Computed values

Cu₄SO₃ (No. 121) was studied in PBEsol, where its theoretical bandgap energy equals 0.00 eV.
Within HSE06, barium carbodiimide (BaCN₂) (No. 167) is found to have an electronic dielectric constant of 3.06, a n of 1.75, a refractive index anisotropy (Δn) of 0.260, a reflectivity below the band gap of 0.074 and an electronic polarizability α_e of 7.79 Å³ per formula unit.
Ca₃AuGa₃Ge₂ (calcium gold gallium germanide) (No. 189) was studied in r2SCAN, where its N_3d(E_F) of Ca in states/(eV·Ca atom) equals 0.11, its N_5d(E_F) of Au in states/(eV·Au atom) equals 0.074, its N_4s(E_F) of Ga in states/(eV·Ga atom) equals 0.078, its N_4p(E_F) of Ga in states/(eV·Ga atom) equals 0.14, its N_4s(E_F) of Ge in states/(eV·Ge atom) equals 0.033 and its N_4p(E_F) of Ge in states/(eV·Ge atom) equals 0.16.
Within r2SCAN+U, Ca5VO6 (C2/m) (at 300 K) is found to have a median free path ℓ of the phonons that carry heat of 71 nm, a median v_g (heat carriers) of 4.4 km s⁻¹ and a median phonon scattering time for heat-carrying modes of 14 ps.